Computed values

Ac$_6$IrO$_{12}$ (#148) / r²SCAN / total spin moment: 0.00 μB/formula unit
BaCuBr$_4$ (#119) / r2SCAN+rVV10 / total spin moment: 0.00 μB/formula unit
Hf$_3$Ge$_2$B$_4$ (#164) / PBE / total spin moment: 0.00 μB/formula unit
L10 iron platinum (#123) / WC / total spin moment: 3.24 μB/formula unit
Zr$_2$VZn$_3$ (#166) / PBE (remark: another spin order may be lower) / total spin moment: 0.58 μB/formula unit
V$_2$MnIr$_3$ (#123) / HISS (remark: another spin order may be lower) / total spin moment: 8.02 μB/formula unit
Zr2Co12As7 (P-6) / r²SCAN / total spin moment: 11.1 μB/formula unit
Ho$_3$Ac(OH)$_{12}$ (#174) / r²SCAN (remark: 4f moments left out) / total spin moment: 0.00 μB/formula unit
trifluorosulfonium tetrafluoroborate (#156) / rev-vdW-DF2 / total spin moment: 0.00 μB/formula unit
germanium(IV) oxide (#6) / r²SCAN / total spin moment: 0.00 μB/formula unit
Sc3Ag (I4/mcm) / r²SCAN / total spin moment: 0.00 μB/formula unit
BiNb6S8 (P-3) / r2SCAN+rVV10 / total spin moment: 0.00 μB/formula unit
Y$_3$Sc(OH)$_{12}$ (#6) / r2SCAN+rVV10 / total spin moment: 0.00 μB/formula unit
Ba$_3$Mn$_3$O$_7$ (#15) / r²SCAN / total spin moment: 0.00 μB/formula unit
La$_2$SbO (#129) / r²SCAN / total spin moment: 0.00 μB/formula unit
NiBO$_3$ (#148) / r²SCAN / total spin moment: 1.0 μB/formula unit